{"formula": "trigonal CaAl₂Si₂", "sg": "No. 164", "xc": "r2SCAN", "total magnetic moment [μB/formula unit]": 0.00}
{"formula": "Heusler ErAu₂In", "xc": "PBEsol+SOC", "remark": "other calculations of this phase find no net moment", "magnetic moment per formula unit [μB]": 2.39}
{"formula": "orthorhombic LaFeSnO₅", "sg": "No. 19", "xc": "r2SCAN+U+rVV10", "net magnetic moment [μB per formula unit]": 0.00}
{"formula": "tetragonal MnCo₂PtNi₄", "sg": "No. 123", "xc": "r2SCAN", "remark": "another spin order may be lower", "total spin moment [μB/formula unit]": 10.60}
{"formula": "β-NbH", "xc": "r2SCAN", "magnetic moment [μB/formula unit]": 0.00}
{"formula": "Y2CdGa3Ge", "sg": "P-3m1", "xc": "r2SCAN", "net magnetic moment per f.u. [μB]": 0.00}
{"formula": "orthorhombic CeZnMoO₆", "sg": "No. 18", "xc": "HSE06", "net moment [μB/formula unit]": 0.00}
{"formula": "tetragonal PbCd₉Be₁₀Te₂₀", "sg": "No. 82", "xc": "r2SCAN+rVV10", "net magnetic moment [μB per formula unit]": 0.00}